Simulation summary

tetragonal Ge₂SiO₆ (P4₂/mnm, #136) | r²SCAN | volume of the unit cell (Z = 2) 158.0 Å³ | volume per atom 8.780 Å³
rhombohedral Cd₂SeTe (R3m, #160) | PBEsol+D3(BJ) | conventional cell volume (hexagonal axes, 12 atoms) 361.8 Å³
simple cubic Ge | TPSS | unit cell volume (1 atom) 18.36 Å³
rhombohedral Pb₃GeS₃Se (R3m, #160) | PBEsol | unit cell volume (hexagonal axes, 24 atoms) 589.3 Å³
orthorhombic CdGeAs₂ (Amm2, #38) | r²SCAN | unit cell volume 829.8 Å³ | number of formula units Z 8
TaWGe2Si2 (Cmmm) | MS-PBEl | unit-cell volume (Z = 2) 176.2 Å³
orthorhombic KAgNiO₂ (Cccm, #66) | PBE+U | unit-cell volume (Z = 8) 639.6 Å³
monoclinic Rb₂NaInICl₃ (Pm, #6) | PET-MAD-S 1.6 (machine-learned potential) | volume of the unit cell (8 atoms) 281.7 Å³